| crystal | symmetry | case | method | remark | result |
|---|---|---|---|---|---|
| CoIrPd | Pmmn | - | DFT-r2SCAN | - | Pd NQCC (absolute value) 15.3 MHz |
| Cr₃La₂Sr₂SbO₁₂ | #12 | (112) surface plane | DFT-r2SCAN | perhaps lowered by a distortion | γ_surf 1.42 J/m² |
| EuIr2Ga8 | Pbam | - | DFT-r2SCAN | - | partial DOS of Eu 5d states at E_F per eV and Eu atom 0.13; partial DOS of Eu 4f states at E_F per eV and Eu atom 0.40; partial DOS of Ir 5d states at E_F per eV and Ir atom 0.17; partial DOS of Ga 4s states at E_F per eV and Ga atom 0.026; partial DOS of Ga 4p states at E_F per eV and Ga atom 0.13 |
| TlAuBa₂O₄ | #123 | on the lattice of Ba2AuInO4 | DFT-r2SCAN | - | near-Fermi-level density of states (DOS, window half-width ≈ 0.2 eV) 0.030 states/eV per atom |